[r2SCAN] AuBiOTe [P4/nmm, #129]: unit cell volume (8 atoms) = 168.5 Å³
[HSE12] ScZrAl [I4mm]: unit cell volume (Z = 2) = 125.8 Å³
[r²SCAN+rVV10] YCuAl5 [P4/mmm, #123]: unit cell volume (7 atoms) = 123.3 Å³
[PBEsol] La2W4SiGe3C2 [I4mm]: unit cell volume = 395.4 Å³, number of formula units Z = 2
[r²SCAN+rVV10] SrCa3Au4 [P3m1, #156]: unit cell volume = 239.0 Å³, number of formula units Z = 1, volume per atom = 29.87 Å³
[PET-MAD-S 1.6 (machine-learned potential)] HfZr2Se4 [P1, #1]: unit cell volume (Z = 2) = 316.9 Å³, volume per atom = 22.64 Å³
[r2SCAN] LuSc3O6 [R3]: unit cell volume (hexagonal axes) = 1486 Å³, number of formula units Z = 12
[r²SCAN+D4] NbSeBr [C2/m, #12]: unit cell volume = 289.2 Å³, number of atoms in the cell = 12
[r²SCAN+rVV10] Hg2Zn3Te5 [P3221, #154]: unit cell volume = 825.0 Å³, number of formula units Z = 3
[PBEsol] Cs2AgScCl6 [Fm-3m]: unit cell volume (Z = 4) = 1099 Å³
[GFN1-xTB (tight binding)] Sn2Si3 [C2/m]: unit cell volume = 505.9 Å³, number of formula units Z = 4
[r²SCAN+rVV10] C13H9ClN4OS [P-1, #2]: unit cell volume = 611.3 Å³, number of formula units Z = 2, volume per atom = 10.54 Å³
[PET-OMAD-S (machine-learned potential)] TiFe [Pm-3m, #221]: unit cell volume (Z = 1) = 24.81 Å³
[r²SCAN+D3(BJ)] C26H12Cl4GaTe14 [P21/m, #11]: unit cell volume (114 atoms) = 2178 Å³
[LDA] Sr2CdAlBi4 [I-4m2]: unit cell volume (16 atoms) = 458.9 Å³, volume per atom = 28.68 Å³
[r2SCAN] YAlO3 (yttrium orthoaluminate) [P63cm, #185]: unit cell volume = 350.1 Å³, number of atoms in the cell = 30